First-principles data

1. rutile HfO2 (space group P42/mnm): CHGNet 0.3.0 (machine-learned potential) unit cell volume (Z = 2) 76.33 Å³